At the r2SCAN+rVV10 level, amorphous aluminum lanthanum niobium oxide (Al$_{0.61}$La$_{0.27}$Nb$_{0.12}$O$_{1.62}$) (remark: a learned potential made the glass) shows a phonon entropy at room temperature of 2.13 k_B per atom and a zero-point vibrational energy of 77.5 meV per atom.